## CuV2S4 (space group Fd-3m)
r2SCAN+D4 results
volume of the conventional unit cell: 947.0 Å³
number of formula units Z: 8

## TaMoN (space group P4/nmm)
optPBE-vdW results
volume of the conventional unit cell: 75.72 Å³
number of atoms in the cell: 6
volume per atom: 12.62 Å³

## Al3B4N4P3 (space group Imm2)
rev-vdW-DF2 results
volume of the conventional unit cell: 300.9 Å³
number of atoms in the cell: 28
volume per atom: 10.75 Å³

## Cu2Ge2SSe3 (space group Cmmm)
PET-MAD-S 1.6 (machine-learned potential) results
volume of the conventional unit cell: 292.5 Å³
number of formula units Z: 2

## BiKPt (space group P-6m2, #187)
r2SCAN+rVV10 results
volume of the conventional unit cell: 92.67 Å³
number of formula units Z: 1
volume per atom: 30.89 Å³

## Mg3SiS4Br2 (space group P21)
r2SCAN meta-GGA results
volume of the conventional unit cell: 434.6 Å³
number of formula units Z: 2

## Se5TaV (space group Pm, #6)
PBE+D3(BJ) results
volume of the conventional unit cell: 192.5 Å³
number of atoms in the cell: 7

## AlAsInSb (space group Pmm2, #25)
DFT (PBE) results
volume of the conventional unit cell: 118.4 Å³
number of atoms in the cell: 4
volume per atom: 29.59 Å³